DFT results

Crystal, Space group, Functional, Remark, Highest phonon wavenumber at q = 0 (without LO–TO splitting) [cm⁻¹]
K2 Pb2 Se4 Sr1, No. 12, DFT-PBEsol, without LO-TO splitting, 177
beta-Mn2V2O7, C2/m, r²SCAN+U, without LO-TO splitting, 877